First-principles data

vacancy-ordered double perovskite PdRb2Br6 was studied in self-consistent phonons (a learned potential corrected by r2SCAN+rVV10, on DFT's structure as the potential relaxed it when warm), where its temperature from which it is stable by SCPH in a potential corrected to r2SCAN equals 0.0 K, its static frequency of the softest mode that doubles the cell at 300 K by SCPH in a potential corrected to r2SCAN equals 25 cm⁻¹, its static frequency of the lowest optical mode at Γ at 300 K by SCPH in a potential corrected to r2SCAN equals 32 cm⁻¹, its lowest static frequency in the superlattice at 300 K by SCPH in a potential corrected to r2SCAN equals 23 cm⁻¹, its vibrational entropy at 300 K by SCPH in a potential corrected to r2SCAN equals 420.3 J/(mol K) and its vibrational free energy at 300 K by SCPH in a potential corrected to r2SCAN equals -65.9 meV per atom.